DFT results

Formula & Space group & Case & Method & Remark & Result \\
\hline
amorphous (Al$_{2}$O$_{3}$)$_{0.261}$(SiO$_{2}$)$_{0.392}$(MgO)$_{0.301}$(P$_{2}$O$_{5}$)$_{0.046}$ & - & - & r2SCAN+rVV10 & a learned potential made the glass & harmonic specific heat at 100 K 0.258 kJ/(kg K); harmonic specific heat at 150 K 0.428 kJ/(kg K); harmonic specific heat at 200 K 0.572 kJ/(kg K); harmonic specific heat at 250 K 0.689 kJ/(kg K); harmonic specific heat at 300 K 0.784 kJ/(kg K); harmonic specific heat at 400 K 0.920 kJ/(kg K) \\
NiAs-type PtSb & - & - & PBEsol + SOC & - & median phonon energy weighted by contribution to the resistivity at 77 K 6.9 meV \\
MgHf$_{3}$Fe$_{8}$ & No. 160 & - & r²SCAN & - & net spin moment 1.23 μB per atom \\
CaPdSeO$_{6}$ & No. 149 & electron carriers & HSE06 + SOC & - & thermoelectric power at 300 K and a carrier density of 1e+18 cm⁻³ -703 uV/K; thermoelectric power at 300 K and a carrier density of 1e+19 cm⁻³ -505 uV/K; thermoelectric power at 300 K and a carrier density of 1e+20 cm⁻³ -310 uV/K; thermoelectric power at 300 K and a carrier density of 1e+21 cm⁻³ -139 uV/K \\
Mg$_{2}$NiZn$_{3}$ & No. 166 & - & r²SCAN & - & Ni 3d partial density of states at the Fermi level per eV per Ni atom 0.53; Zn 3d partial density of states at the Fermi level per eV per Zn atom 0.006 \\
BiSbS3 & Pnma & (100) surface, ending in S over Sb, from the bulk band edges & r2SCAN+rVV10 & - & CBM depth below vacuum 4.40 eV \\
corundum (Al$_{2}$O$_{3}$) & - & Ca$_{Al}$–Ca$_{Al}$ complex & r²SCAN & - & trap level E$_{t}$ − E$_{v}$ (0/1−) 0.45 eV; trap level E$_{t}$ − E$_{v}$ (1−/2−) 1.23 eV \\
KLiFe$_{2}$Cl$_{8}$ & No. 12 & - & r2SCAN+U+rVV10 & - & mean-field transition temperature T$_{MF}$ 13 K; Weiss temperature -11 K \\
Nb$_{7}$Ru$_{6}$B$_{8}$ & No. 175 & - & r²SCAN & - & V/N 11.7 Å³ per atom \\
Cu3VO5 & C2/m & - & r2SCAN+U & - & ρ$_{calc}$ 5.16 g cm⁻³; decomposition energy (negative if stable) 81 meV per atom \\
Ca2CuPdN2 & Pmmm & - & r²SCAN & - & B$_{0}$ 103 GPa \\
Sr$_{2}$Rh$_{3}$Zn & No. 166 & - & r²SCAN & - & V$_{zz}$(Sr) -0.06 ×10²¹ V/m²; η of the EFG at Sr 0.00; modulus of the strontium nuclear quadrupole coupling e²Qq/h 0.421 MHz; highest NQR transition frequency for Sr 0.070 MHz; V$_{zz}$(Rh) -7.11 ×10²¹ V/m²; η of the EFG at Rh 0.14 \\
Pd$_{3}$AuSn$_{2}$Sb$_{6}$ & No. 148 & neutral point defect Pd$_{i}$, 24-site supercell, all Δμ = 0 relative to the elemental phases & optB86b-vdW & doubtful: it includes the strain energy of another functional's geometry & defect formation energy 0.43 eV \\
Hf3Co2Ru & P4/mmm & - & r²SCAN & - & plasma frequency 4.00 eV; root mean square (RMS) electron velocity on the Fermi surface 5.29 ×10⁵ m/s; product of electrical resistivity ρ and carrier mean free path λ 17.3 ×10⁻¹⁶ Ω m²; lowest plasma frequency ω$_{p}$ 3.42 eV; maximum Drude plasma frequency 4.26 eV; figure of merit ρλ along the optimal transport axis 15.4 ×10⁻¹⁶ Ω m² \\
(110) Mn$_{2}$RuSn surface & No. 216 & 4.3 Å slab & PBEsol & - & work function 4.37 eV \\
MnP-type CoAs & - & - & r²SCAN & - & largest local moment 0.38 μB; saturation magnetic polarisation J$_{s}$ 0.15 T; magnitude of the spin polarisation P at the Fermi energy 48 %; min(E$_{non}$-FM) − E$_{FM}$ 11 meV per magnetic atom \\